compound & symmetry & case & functional & remark & result \\
\hline
Hf1 In1 Pd1 & P-62c, #190 & - & r2SCAN & - & K$_0$ 142 GPa \\
C$_{15}$H$_{20}$O$_4$S & P-1, #2 & - & r²SCAN+rVV10 & - & distance to the convex hull 180 meV per atom; E$_{coh}$ 4.66 eV per atom; mass per unit volume 1.44 g/cm³ \\
SrPb2CdCl8 & P2/m & - & HSE06 & - & calculated smallest valence-to-conduction band separation at the same k-point 4.32 eV; calculated E$_g$ (with SOC) 3.77 eV; calculated minimum vertical band gap in the presence of SOC 3.77 eV \\
La1 Pt2 Ti1 Zn1 & I-4m2, #119 & - & r²SCAN + spin-orbit coupling & - & MAE per unit volume -0.21 MJ/m³; magnetocrystalline anisotropy (MCA) -0.13 meV per magnetic atom \\
Ag4 Sr1 & I4/mmm, #139 & ε$_{biax}$ = -1.6% in the (100) plane & r2SCAN & - & length of lattice vector c 11.91 angstrom; mass per unit volume 7.445 g/cm³; mean nearest-neighbour distance 2.841 angstrom; smallest first-neighbour distance of strontium 3.390 angstrom; first-shell Sr bond distance (max.) 3.779 angstrom; lattice strain perpendicular to the (100) planes 2.826 % \\
a-Si$_{0.64}$Mg$_{0.36}$O$_{1.64}$ & - & - & r²SCAN+rVV10 & a learned potential made the glass & dens. 2.58 g/cm³ \\
La1 Rh1 Sb1 & I4$_1$md, #109 & - & r²SCAN+rVV10 & - & EFG tensor eigenvalue V$_{zz}$ for La -7.38 ×10²¹ V/m²; EFG asymmetry parameter η at the La site 0.36; absolute value of eQV_zz/h at the lanthanum nucleus 36.7 MHz; highest-frequency La NQR line 7.77 MHz; EFG tensor eigenvalue V$_{zz}$ for Rh 11.4 ×10²¹ V/m²; EFG asymmetry parameter η at the Rh site 0.49 \\
Ba2 F6 Mn1 & I4/mmm, #139 & - & r²SCAN+U & - & electron effective mass for density of states calculations 0.60 mₑ; effective density of states for electrons at T = 300 K 1.2e+19 cm⁻³; E(next same-spin CB) − E(lowest CB) 0.83 eV; hole mass 32 mₑ; m*$_{DOS}$,h 22 mₑ; N$_v$ at 300 K 2.6e+21 cm⁻³ \\
Co1 La8 Ni2 & C2/m, #12 & - & r2SCAN & - & mean Bader atomic volume of lanthanum 32.9 Å^3; mean Bader atomic volume of cobalt 24.7 Å^3; mean Bader atomic volume of nickel 26.4 Å^3 \\
Eu3AlVS7 & P63 & - & r2SCAN & - & average volume per atom 22.4 Å^3/atom \\
Ba1 Cd1 O8 S1 Se1 & P1, #1 & - & MACE-MPA-0 (machine-learned potential) & - & energy relative to the composition-weighted average of BaCdS$_2$O$_8$ and BaCdSe$_2$O$_8$ in their R-3 forms 2.129 meV per atom \\
Ba1 Bi2 Zn1 & I4/mmm, #139 & holes & HSE06 + spin-orbit coupling & - & S (300 K, doping 1e+18 cm⁻³) 38 μV/K; S (300 K, doping 1e+19 cm⁻³) 38 μV/K; S (300 K, doping 1e+20 cm⁻³) 38 μV/K; S (300 K, doping 1e+21 cm⁻³) 19 μV/K \\
BaAgP & P-6m2 & - & r²SCAN+rVV10 & - & number of electrons in occupied 5p states per Ba atom 6.0; band center ε_5p − E$_{VBM}$ of occupied Ba states -13.91 eV; number of electrons in occupied 4d states per Ag atom 9.8; band center ε_4d − E$_{VBM}$ of occupied Ag states -5.39 eV; number of electrons in occupied 3p states per P atom 4.6; band center ε_3p − E$_{VBM}$ of occupied P states -2.54 eV \\
BaLa2VN4 & Cmcm & - & r2SCAN & - & Drude plasma frequency 2.38 eV; root-mean-square Fermi velocity 3.14 ×10⁵ m/s; interconnect figure of merit ρλ 28.6 ×10⁻¹⁶ Ω m²; ω$_p$,min 1.99 eV; largest principal plasma frequency 2.92 eV; ρ × λ (best axis) 18.5 ×10⁻¹⁶ Ω m² \\
KRh2SbAs & I4mm & - & r2SCAN & - & average volume per atom 23.4 Å^3/atom \\
K3 Np1 Pb2 S6 & C2/m, #12 & - & r²SCAN+rVV10 & - & number of electrons in occupied 5f states per Np atom 3.9; band center ε_5f − E$_{VBM}$ of occupied Np states -1.00 eV; number of electrons in occupied 3p states per S atom 4.7; band center ε_3p − E$_{VBM}$ of occupied S states -1.87 eV \\
F6 In1 Pd1 & P-1, #2 & - & r2SCAN & - & distance to the convex hull 50 meV per atom; E$_{coh}$ 3.56 eV per atom; mass per unit volume 5.13 g/cm³ \\
Cr4 Pt5 Rh4 & I4/m, #87 & - & r2SCAN & - & D(E$_F$) 0.95 per eV per atom \\
IrP3O9 & Cc & - & r2SCAN & - & calculated minimum vertical band gap in the presence of SOC 2.71 eV \\
Cd1 Ge1 O8 Zn5 & Immm, #71 & - & PBEsol & - & calculated minimum direct band gap 0.549 eV \\
Co5 Cr1 & Amm2, #38 & - & r2SCAN & - & ⟨q$_{Bader}$⟩(Cr) 0.61 e; ⟨q$_{Bader}$⟩(Co) -0.12 e \\
Ba2EuO4 & I4/mmm & - & r2SCAN & - & calculated energy band gap 0.00 eV \\
Ir6 Sc1 W1 & P4/mmm, #123 & - & r2SCAN & - & D(E$_F$) with spin-orbit interaction 0.48 per eV per atom; cohesive energy including spin-orbit coupling 6.82 eV per atom \\
Bi2 O1 Y2 & C2/m, #12 & - & r²SCAN+rVV10 & - & small-sphere absorption in water over the 400–700 nm range 13 μm²/μm³; small-sphere absorption in water over the 700–1350 nm range 5.6 μm²/μm³ \\